Computed values

| Formula | Space group | System | Method | Mean isomer shift against Ir metal [mm/s] |
|---|---|---|---|---|
| Y₃Ir₇Si₄ (yttrium iridium silicide) | C2/m | 193Ir Mössbauer spectrum | r2SCAN | 0.10 |
| Mg4Ir2SnSi | P-6m2 | 193Ir Mössbauer spectrum | r2SCAN | 0.28 |
| Sr₂Ir₅Si₄ (strontium iridium silicide) | Fmmm | 193Ir Mössbauer spectrum | r2SCAN | 0.05 |
| Ca₂NiIr₃As₄ (calcium nickel iridium arsenide) | P-4m2 | 193Ir Mössbauer spectrum | r2SCAN | 0.08 |